First-principles data

Task: estimate the r²SCAN+U result for NaMgNiAtO6 (P312).
Answer: Weiss temperature θW -4.3 K

Task: estimate the r²SCAN+U+rVV10 result for MnPdBr6 (C2/m).
Answer: Weiss temperature θW -191 K

Q: What does r²SCAN+U give for Na2GaVF8 (Cmmm)?
A: The Weiss temperature θW is -0.62 K.

Task: estimate the r²SCAN+U result for BaVAs2O8 (P2_1/c).
Answer: Weiss temperature θW -1.4 K

Q: What does r²SCAN+U+rVV10 give for RbKCoCl4 (P2_1/m)?
A: The Weiss temperature θW is -4.3 K.

Task: estimate the DFT (r2SCAN) result for CuInV4S8 (I-4m2).
Answer: Weiss temperature θW 557 K